tetragonal K2 Na1 O8 V1 [I-42m]; MACE-MPA-0+D3(BJ) (machine-learned potential); volume of the conventional unit cell (Z = 2): 339.1 Å³; volume per atom: 14.13 Å³
orthorhombic Al1 Ir6 Sc5 [Immm]; r2SCAN+SOC; volume of the conventional unit cell (24 atoms): 384.3 Å³